Simulation summary

| Formula | Space group | Functional | Result |
|---|---|---|---|
| Rb3KIn2Br6 | #12 | r²SCAN+rVV10 | ΔE_hull 40 meV per atom; cohesive energy of the solid 3.00 eV atom⁻¹; ρ_calc 3.69 g/cm3 |
| Tl5SeBr2F | #36 | r²SCAN+rVV10 | ΔE_hull 33 meV per atom; cohesive energy of the solid 2.99 eV atom⁻¹; ρ_calc 7.96 g/cm3; formation enthalpy with spin-orbit coupling -0.881 eV atom⁻¹ |
| Ca7HfN6 | #72 | r2SCAN meta-GGA | ΔE_hull 53 meV per atom; cohesive energy of the solid 4.70 eV atom⁻¹; ρ_calc 3.75 g/cm3; formation enthalpy with spin-orbit coupling -1.157 eV atom⁻¹ |
| Co3OF5 | #6 | r²SCAN+U | ΔE_hull 51 meV per atom; ρ_calc 4.73 g/cm3 |
| Ta(NH3)3F5 | #14 | r²SCAN+rVV10 | ΔE_hull 0.0 meV per atom; cohesive energy of the solid 4.20 eV atom⁻¹; ρ_calc 3.72 g/cm3; formation enthalpy with spin-orbit coupling -1.521 eV atom⁻¹ |
| C12H15F3N4O2Sn | #2 | r²SCAN+rVV10 | ΔE_hull 226 meV per atom; cohesive energy of the solid 4.73 eV atom⁻¹; ρ_calc 2.07 g/cm3; formation enthalpy with spin-orbit coupling -0.440 eV atom⁻¹ |
| LiAuI6 | #2 | r²SCAN+rVV10 | ΔE_hull 30 meV per atom; cohesive energy of the solid 2.12 eV atom⁻¹; ρ_calc 4.86 g/cm3; formation enthalpy with spin-orbit coupling -0.340 eV atom⁻¹ |
| BaZrS3 | #194 | r²SCAN+rVV10 | ΔE_hull 81 meV per atom; cohesive energy of the solid 5.57 eV atom⁻¹; ρ_calc 4.26 g/cm3 |
| NaNiAsO4 | #148 | r²SCAN+U | ΔE_hull 0.0 meV per atom; ρ_calc 3.92 g/cm3 |
| Hg5I2 | #12 | r²SCAN+rVV10 | ΔE_hull 17 meV per atom; cohesive energy of the solid 1.10 eV atom⁻¹; ρ_calc 9.55 g/cm3; formation enthalpy with spin-orbit coupling -0.126 eV atom⁻¹ |
| CeBr2F | #160 | r²SCAN+rVV10 | ΔE_hull 0.0 meV per atom; cohesive energy of the solid 5.00 eV atom⁻¹; ρ_calc 5.05 g/cm3 |
| C10H6CuN4O4 | #14 | r²SCAN+rVV10 | ΔE_hull 232 meV per atom; cohesive energy of the solid 5.30 eV atom⁻¹; ρ_calc 2.10 g/cm3 |
| CeHf3O8 | #2 | r2SCAN meta-GGA | ΔE_hull 62 meV per atom; cohesive energy of the solid 7.53 eV atom⁻¹; ρ_calc 9.10 g/cm3; formation enthalpy with spin-orbit coupling -3.717 eV atom⁻¹ |
| RbNa2CuS2 | #139 | r²SCAN+rVV10 | ΔE_hull 29 meV per atom; cohesive energy of the solid 3.26 eV atom⁻¹; ρ_calc 2.71 g/cm3 |
| LaAuOTe | P4/nmm | r2SCAN meta-GGA | ΔE_hull 105 meV per atom; cohesive energy of the solid 5.10 eV atom⁻¹; ρ_calc 9.01 g/cm3; formation enthalpy with spin-orbit coupling -1.975 eV atom⁻¹ |
| SrCuTeO5 | #15 | r2SCAN meta-GGA | ΔE_hull 55 meV per atom; cohesive energy of the solid 4.38 eV atom⁻¹; ρ_calc 5.70 g/cm3; formation enthalpy with spin-orbit coupling -1.600 eV atom⁻¹ |